DFT results

| crystal | space group | method | remark | result |
|---|---|---|---|---|
| Ag$_{2}$CaSiSe$_{4}$ | I$\bar{4}$2m | HSE06 hybrid DFT | - | cell volume 391.3 Å³; number of atoms in the cell 16 |
| trigonal AlInGa2Sb4 | No. 156 | DFT-LDA | - | cell volume 233.8 Å³; number of formula units Z 1 |
| Cu$_{3}$PtNi$_{2}$Ir$_{3}$ | P31m | SCAN | - | cell volume (Z = 1) 112.8 Å³; volume per atom 12.53 Å³ |
| ordered AlAs$_{0.25}$Sb$_{0.75}$ | I$\bar{4}$2m | vdW-DF2 | - | cell volume 483.2 Å³; number of atoms in the cell 16 |
| PtLa$_{2}$Ge | Amm2 | r2SCAN meta-GGA | - | cell volume (Z = 2) 211.9 Å³; volume per atom 26.49 Å³ |
| SnTe$_{3}$ | P4/mmm | r2SCAN+rVV10 | - | cell volume (Z = 1) 127.2 Å³ |
| Ga6As4PSb | P1 | MACE-MPA-0 (machine-learned potential) | - | cell volume 290.2 Å³; number of atoms in the cell 12 |
| RhCaBr$_{6}$ | R$\bar{3}$ | SevenNet-l3i5 (machine-learned potential) | - | cell volume (hexagonal axes) 718.2 Å³; number of formula units Z 3 |
| Mn$_{2}$Na$_{3}$Cl$_{8}$ | C2/c | HSE06 hybrid DFT | - | cell volume 1278 Å³; number of atoms in the cell 52 |
| La2AsSe | Pmmn | r2SCAN meta-GGA | - | cell volume 233.2 Å³; number of atoms in the cell 8; volume per atom 29.15 Å³ |
| In$_{2}$Cu$_{2}$AuNi | P3m1 | WC | - | cell volume (6 atoms) 91.80 Å³ |
| Zr$_{3}$Hf$_{4}$N$_{8}$ | C2/m | DFT-LDA | - | cell volume 357.0 Å³; number of atoms in the cell 30 |
| BiSbP$_{2}$S$_{2}$ | P1 | PET-MAD-S 1.6+D3(BJ) (machine-learned potential) | - | cell volume 161.9 Å³; number of formula units Z 1; volume per atom 26.98 Å³ |
| Ge$_{3}$Si$_{7}$ | R3m | GGA-PBEsol | - | cell volume (hexagonal axes) 627.2 Å³; number of formula units Z 3; volume per atom 20.91 Å³ |
| Ti$_{4}$Fe$_{3}$CaO$_{12}$ | Im$\bar{3}$ | HSE06 hybrid DFT | - | cell volume 413.2 Å³; number of atoms in the cell 40; volume per atom 10.33 Å³ |
| ZrNb2AlC2 | Cmcm | r2SCAN meta-GGA | - | cell volume (72 atoms) 1021 Å³ |
| Cu$_{2}$TaYSi$_{4}$ | P4mm | MACE-MPA-0 (machine-learned potential) | - | cell volume 126.7 Å³; number of atoms in the cell 8; volume per atom 15.84 Å³ |
| Hg4Sn4S2Te5Se | P2/m | PET-OMat-S (machine-learned potential) | - | cell volume (16 atoms) 451.4 Å³ |
| ordered In$_{0.5}$Al$_{0.5}$N | P$\bar{6}$m2 | r2SCAN meta-GGA | - | cell volume 50.45 Å³; number of atoms in the cell 4; volume per atom 12.61 Å³ |
| MoY$_{2}$Te$_{3}$O$_{12}$ | Pnma | r2SCAN+rVV10 | - | cell volume 1000 Å³; number of atoms in the cell 72 |
| PbPtSeTe | P4/mmm | GGA-PBEsol | - | cell volume (4 atoms) 95.68 Å³; volume per atom 23.92 Å³ |
| ordered Ga$_{0.8}$Al$_{0.2}$P$_{0.6}$As$_{0.4}$ | R3m | GFN1-xTB (tight binding) | - | cell volume (hexagonal axes, 30 atoms) 680.1 Å³ |
| MnMgLa$_{2}$O$_{6}$ | R$\bar{3}$ | r2SCAN meta-GGA | - | cell volume (hexagonal axes) 348.9 Å³; number of formula units Z 3 |
| cubic iron monogermanide | - | BLYP | - | cell volume (8 atoms) 108.7 Å³ |
| Heusler Co$_{2}$MnGe | - | GGA-PBE | - | cell volume (Z = 4) 188.3 Å³ |
| 2H-germanium | - | GFN1-xTB (tight binding) | - | cell volume (4 atoms) 97.37 Å³ |
| InVO4 | I41/amd | r2SCAN meta-GGA | - | cell volume (Z = 4) 293.3 Å³ |
| AuCu3-type LuPd$_{3}$ | - | PET-OMAD-S (machine-learned potential) | - | cell volume (Z = 1) 65.12 Å³ |
| SnC$_{5}$Si$_{2}$ | I$\bar{4}$ | r2SCAN meta-GGA | - | cell volume 164.2 Å³; number of atoms in the cell 16 |
| ordered Ba$_{1.5}$Ca$_{0.5}$CoO$_{4}$ | P$\bar{3}$m1 | MACE-MPA-0 (machine-learned potential) | not the ground state | cell volume (14 atoms) 234.8 Å³; volume per atom 16.77 Å³ |
| Zn8Se2Te3S3 | Pm | GGA-PBE | - | cell volume 389.7 Å³; number of atoms in the cell 16 |
| ordered CaTe$_{0.8}$Se$_{0.2}$ | I4/m | SCAN | - | cell volume 621.0 Å³; number of atoms in the cell 20 |